Computed values

rhombohedral PbBi2Se4 in R-3m by r2SCAN+rVV10 => unit cell volume (hexagonal axes, Z = 3) 610.1 Å³, volume per atom 29.05 Å³
trigonal germanium disulfide in P3221 by DFT-PBEsol => unit cell volume 202.5 Å³, number of formula units Z 3
monoclinic Ba3MnSb2O9 in C2/c by r2SCAN+U => unit cell volume (Z = 4) 886.2 Å³
cubic Rb3SiF7 in Pm-3m by DFT (r2SCAN) => unit cell volume 193.7 Å³, number of atoms in the cell 11
monoclinic In5BiSe9 in Cm by r2SCAN+D3(BJ) => unit cell volume 789.7 Å³, number of formula units Z 2
rutile germania by DFT-PBE => unit cell volume 58.45 Å³, number of formula units Z 2
ZrTa3Al2C2 in P3m1 by DFT (r2SCAN) => unit cell volume 119.3 Å³, number of atoms in the cell 8
monoclinic Ca2FeO4 in P21/c by r2SCAN+U => unit cell volume (Z = 2) 169.0 Å³
Pd in Im-3m by AM05 => unit cell volume 29.13 Å³, number of atoms in the cell 2
K2CoF6 in Fm-3m by r2SCAN+U => unit cell volume 524.2 Å³, number of atoms in the cell 36
cubic Sn3SiGe4 in P-43m by GFN1-xTB (tight binding) => unit cell volume 213.3 Å³, number of formula units Z 1
Ti5CuGa3 in P63/mcm by DFT (r2SCAN) => unit cell volume 280.4 Å³, number of formula units Z 2